Computed values

r²SCAN gives ZrPtGe in Pnma a maximum distance from Ge to its first-shell neighbors of 2.897 Å.
r²SCAN gives ZrTi3Ge2 in Fmm2 (+0.8% uniaxial strain along [100]) a maximum distance from Ge to its first-shell neighbors of 2.763 Å and a mean lateral strain ε_lat of -0.192 %.